Calculated properties

When ThPt₂CdBi₂ in I-42d, No. 122 is calculated with r2SCAN+rVV10, the bulk modulus is 99 GPa. We ran LDA on GeSe2 in I-42d (at 2 GPa) (remark: doubtful: it relaxed to a cell whose proportions differ from the given one's by over 8%) and found that its hole mass (harmonic mean over directions) is 0.278 m_e. When ZrGa₃ in I4/mmm, No. 139 is calculated with r²SCAN, the mean Bader basin volume (Zr) is 15.0 Å³ and the mean Bader basin volume (Ga) is 17.9 Å³. We ran r2SCAN+rVV10 on palladium difluoride in P2₁/c, No. 14 and found that its electron mass (at 4° from c) is 2.1 m_e, its electron mass (at 4° from the normal to the bc plane) is 2.4 m_e and its electron mass (along b) is 2.8 m_e.